With HSE06 hybrid DFT, we obtain for Au₂MgF₈ (001) (P2₁/c, No. 14) (outermost layer F, subsurface F and Au, from the bulk band edges) a surface electron affinity of 6.96 eV.

With HSE06 hybrid DFT, we obtain for IrAs₃ (110) (Im3̄, No. 204) (outermost layer 2 As, subsurface Ir₂As₂, from the bulk band edges) a surface electron affinity of 3.95 eV.

Calculations on IrSbP (010) (P2₁/c, No. 14) (outermost layer P, subsurface Sb, from the bulk band edges) with HSE06 hybrid DFT yield a surface electron affinity of 4.18 eV.

With HSE06 hybrid DFT, we obtain for InGeS₃ (21̄1̄5) (P3̄1m, No. 162) (outermost layer Ge₀.₅S₁.₅ (out of InGeS₃), subsurface InGe₀.₅S₁.₅ (out of InGeS₃) and InGeS₃, from the bulk band edges) a surface electron affinity of 4.65 eV.

With r2SCAN+rVV10, we obtain for CuKSe (112̄0) (P6₃/mmc, No. 194) (slab thickness = 8.2 Å) a surface electron affinity of 2.23 eV.

With HSE06 hybrid DFT, we obtain for Al₂Ba₂S₅ (100) (C2/c, No. 15) (outermost layer S, subsurface S and Ba, from the bulk band edges) a surface electron affinity of 2.36 eV.

Calculations on ordered Ga₀.₂Al₀.₈N (100) (I4̄, No. 82) (slab thickness = 10.4 Å) with r2SCAN meta-GGA yield a surface electron affinity of 4.86 eV.

Calculations on ordered Mg₀.₂₅Hg₀.₂₅Zn₀.₅S (110) (I4̄2m, No. 121) (outermost layer Zn₂S₂, subsurface MgHgS₂, from the bulk band edges) with r2SCAN meta-GGA yield a surface electron affinity of 4.38 eV.

Calculations on AlZnON (120) (Pca2₁, No. 29) (outermost layer Zn0.5O0.5 (out of AlZnON), subsurface Zn0.5AlO0.5N (out of AlZnON) and AlZnON, from the bulk band edges) with r2SCAN meta-GGA yield a surface electron affinity of 3.53 eV.

Calculations on ordered In₀.₅Al₀.₅S (100) (C2, No. 5) (slab thickness = 20.0 Å) with optB88-vdW yield a surface electron affinity of 3.48 eV.

With HSE06 hybrid DFT, we obtain for Ti₂Gd₂O₇ (111) (C2/m, No. 12) (outermost layer O, subsurface GdO, from the bulk band edges) a surface electron affinity of 1.50 eV.

With HSE06 hybrid DFT, we obtain for the (10-1) surface of Sn2Se3S (P-1) (ending in Se (out of Sn2Se3) over S, Sn2Se2 (out of Sn2Se3) and Sn2Se3, from the bulk band edges) a surface electron affinity of 5.82 eV.